- lanthanum chromium tin oxide (LaCrSnO6) (#163): r2SCAN+U opposite-spin valence band edge below the VBM 0.61 eV, opposite-spin CBM relative to the overall CBM 1.06 eV